Calculated properties

r²SCAN predicts that rhombohedral Al6Ge5 [R-3c] has a unit cell volume (hexagonal axes, 66 atoms) of 1326 Å³.

r²SCAN+U predicts that FeCrO3 [R-3] has a unit cell volume (hexagonal axes, Z = 6) of 298.2 Å³ and a volume per atom of 9.940 Å³.

PBEsol gives cubic GaSe [Fm-3m] a volume of the conventional unit cell (Z = 4) of 160.1 Å³ and a volume per atom of 20.01 Å³.

r²SCAN+rVV10 predicts that CeSeBr [P21/c] has a unit cell volume (Z = 4) of 377.6 Å³.

r²SCAN predicts that Sc3Hf2Hg2B8 [P-3m1] has a cell volume V of 184.3 Å³ and a number of atoms in the cell of 15.

r²SCAN+U gives tetragonal PbMn19O20 [I-4] a cell volume of 1081 Å³ and a number of atoms in the cell of 80.

MACE-MPA-0 (machine-learned potential) gives Cu6PtGa [P4/mmm] a unit cell volume (Z = 1) of 102.5 Å³ and a volume per atom of 12.81 Å³.

LDA gives Te2AsPCl2 [Pm] a cell volume of 145.9 Å³ and a number of formula units Z of 1.

MACE-MPA-0 (machine-learned potential) gives monoclinic YGaAl2N4 [Pm] a conventional cell volume of 101.5 Å³ and a number of formula units Z of 1.

r²SCAN+U predicts that LiMnPO4 [Pnma] has a unit cell volume (28 atoms) of 301.3 Å³ and a volume per atom of 10.76 Å³.

PET-OMAD-S+D3(BJ) (machine-learned potential) gives monoclinic InSbSe [Pm] a conventional cell volume (6 atoms) of 181.4 Å³.

r²SCAN predicts that monoclinic Sc8RuPtPd4Zn2 [C2/m] has a unit cell volume (Z = 2) of 569.1 Å³.

SevenNet-0 (machine-learned potential) gives monoclinic Pb5CdSe6 [C2/m] a unit cell volume (24 atoms) of 694.8 Å³.

r²SCAN predicts that cubic NbFe4Ga [F-43m] has a cell volume of 313.7 Å³ and a number of atoms in the cell of 24.

r²SCAN predicts that orthorhombic TiPtSi [Pnma] has a volume of the unit cell of 177.3 Å³, a number of formula units Z of 4 and a volume per atom of 14.77 Å³.

MACE-MPA-0 (machine-learned potential) predicts that Bi [C2/m] (remark: doubtful) has a cell volume of 135.4 Å³, a number of atoms in the cell of 4 and a volume per atom of 33.85 Å³.